DFT results

Hf-Co-Ga compound HfCo$_2$Ga$_5$ [I4/mmm, No. 139] by r²SCAN -> ΔE$_{hull}$ 38 meV per atom, E$_{coh}$ per atom 4.05 eV per atom, DOS at the Fermi level 0.35 per eV per atom, bare Sommerfeld coefficient 6.56 mJ/(mol K²), crystallographic density D$_x$ 9.42 g/cc, formation energy E$_f$ calculated with spin–orbit coupling (SOC) -0.297 eV per atom